1. Co4Zn (I4/m, tetragonal): DFT-r2SCAN (remark: metallic, and in good metals electrons carry most of the heat) ratio of bulk modulus to shear modulus 2.59, compressional wave velocity 5.65 km/s, transverse speed of sound 2.85 km/s, mean sound speed 3.20 km/s, characteristic Debye temperature Θ 425 K, minimum lattice thermal conductivity κ_min 1.3 W/m-K
2. Ag2CdO4 (I41/a), Ag vacancy, in equilibrium with the phases into which the crystal would decompose: r²SCAN with HSE06 band edges midgap formation energy 2.44 eV
3. Hf2MnFe5B2 (P4/mbm, tetragonal): DFT-r2SCAN Hf spin moment magnitude (with SOC) 0.31 μB, Mn spin moment magnitude (with SOC) 3.27 μB, total m_s (with SOC) 10.19 μB per formula unit
4. Sr2PtO4 (Imma, orthorhombic), using the Ca2PtO4 cell parameters: HSE12 computed minimum direct energy gap 3.605 eV
5. Sr4Sb2O9 (P21/c): DFT-r2SCAN number of electrons in occupied 5s states per Sb atom 0.7, occupied Sb 5s band center relative to the valence band maximum -7.42 eV, number of electrons in occupied 5p states per Sb atom 1.1, occupied Sb 5p band center relative to the valence band maximum -3.98 eV, number of electrons in occupied 2p states per O atom 5.2, occupied O 2p band center relative to the valence band maximum -1.68 eV
6. Fe3Cr on a ZrO2 substrate: DFT-r2SCAN (remark: a learned potential made the glass; this method failed a lab check: effective work function on HfO₂) WF_eff 4.158 eV
7. Co3CrS4 (P-43m, cubic): r²SCAN + SOC magnetocrystalline anisotropy coefficient 0.036 MJ/m³, magnetic anisotropy energy (MAE) 0.0081 meV per magnetic atom
8. TlMn(CO3)2 (P-1): r²SCAN+U distance to the convex hull 0.0 meV per atom, crystal density 4.84 g/cm^3, formation enthalpy with spin-orbit coupling -1.564 eV atom⁻¹